ZnAl2O4 spinel (Fd-3m); DFT-r2SCAN; lattice thermal conductivity along a at 300 K by the Boltzmann equation in r2SCAN: 29.19 W/(m K); lattice thermal conductivity along b at 300 K by the Boltzmann equation in r2SCAN: 29.19 W/(m K); lattice thermal conductivity along c at 300 K by the Boltzmann equation in r2SCAN: 29.19 W/(m K); free path beyond which half of the heat is carried at 300 K by the Boltzmann equation in r2SCAN: 109.2 nm; mean lattice thermal conductivity with one isotope of each element at 300 K by the Boltzmann equation in r2SCAN: 30.04 W/(m K); share of the heat-carrying phonons' scattering that is by four-phonon collisions at 300 K by the Boltzmann equation in r2SCAN: 2.9 % [observed: thermal conductivity 27.3 W/(m K) (ceramic, 97.0% dense, xenon flash)]